First-principles data

compound & symmetry & system & theory & remark & result \\
\hline
Np2MnIr3 & R-3m & - & DFT (r2SCAN) & - & unscreened plasma energy of free electrons 3.56 eV; least unscreened plasma energy over polarisations 3.43 eV; lowest plasmon 14.51 eV; plasmonic quality −ε1/ε2 at 633 nm 0.13; sunlight absorbed by an opaque piece 39 %; daylight through a 10 nm film 18 % \\
ordered Mg0.5Cd0.5Sb2 & F222 & - & r²SCAN+rVV10 & - & volume 30.8 Å³/atom \\
As2 Hf1 O8 Sr1 & C2/m & (11-2) slab, O termination above O and O, from the bulk band edges & DFT (r2SCAN) & - & surface ionization energy 7.93 eV \\
FeSn2 & Fm-3m & - & DFT (r2SCAN) & - & mean Bader charge (Fe) -0.01 e; mean Bader charge (Sn) 0.01 e \\
Ca2PdCu3As4 & P-4m2 & - & DFT (r2SCAN) & - & volume 18.0 Å³/atom \\
Cu1 Nb5 Rh4 & P4/mmm & - & DFT (r2SCAN) & - & mean Bader charge (Nb) 0.97 e; mean Bader charge (Rh) -1.03 e; mean Bader charge (Cu) -0.73 e \\
WMo6Cr & P4/mmm & - & r²SCAN+SOC & - & magnetic anisotropy constant -0.30 MJ/m³; magnetic anisotropy energy -0.22 meV per magnetic atom \\
monoclinic HfO2 & P21/c & interstitial H next to interstitial N & hybrid DFT (HSE06) & the host may rearrange around H_i–N_i(-4); H_i–N_i(-4) may not be converged; H_i–N_i can rearrange into a lower defect; N_i(-3) can rearrange into a lower defect; the host may rearrange around N_i(-3); N_i can rearrange into a lower defect & binding energy (positive if they attract) (Fermi level at the conduction band's bottom) -0.30 eV \\